Task: estimate the r2SCAN+rVV10 result for HgGeS$_{3}$ (P-1, no. 2).
Answer: closest Ge–S contact distance 2.21 Å and closest Hg–S contact distance 2.36 Å

Task: estimate the DFT (r2SCAN) result for the ScNi$_{2}$Ga/3C-SiC (100) metal-semiconductor junction.
Answer: specific interfacial energy 0.99 J/m²

Q: What does DFT (r2SCAN) give for HfTiAuIn (P4mm, no. 99)?
A: The Ti NQCC (absolute value) is 11.4 MHz, the highest Ti NQR frequency is 2.44 MHz, the EFG tensor eigenvalue V$_{zz}$ for In is -13.8 ×10²¹ V/m², the quadrupole asymmetry parameter for indium is 0.00, the In NQCC (absolute value) is 258 MHz and the highest In NQR frequency is 43.0 MHz.

Task: estimate the DFT (r2SCAN) result for F on O's site next to Mg on Al's site in α-Al2O3 (R-3c).
Answer: (0/2−) CTL above the VBM 7.23 eV

Task: estimate the r2SCAN+U and HSE06 result for Sr3Fe2O5 (Immm).
Answer: electronic contribution to the dielectric constant 4.39, ε$_{ion}$ 9.61, RI 2.09, birefringence Δn 0.213, reflectance in the transparent region below the gap 0.125 and optical polarizability 18.4 Å³ per formula unit

Q: What does r2SCAN+rVV10 give for Ba$_{3}$BiO$_{5}$ (C2/m, no. 12)?
A: The ρ$_{calc}$ is 6.66 g/cm³, the energy above the convex hull of competing phases is 25 meV atom⁻¹ and the E$_{coh}$ is 5.00 eV atom⁻¹.

Task: estimate the DFT (r2SCAN) result for CaCu5-type GdFe$_{5}$.
Answer: L* value 78, a* (CIELAB colour) 1, CIELAB b* 1 and C* (CIELAB color) 1

Task: estimate the DFT-PBEsol result for Ti$_{2}$Sn (P6$_{3}$/mmc, no. 194) (at 12 GPa) (remark: without LO-TO splitting).
Answer: maximum zone-center phonon frequency (no LO-TO splitting) 325 1/cm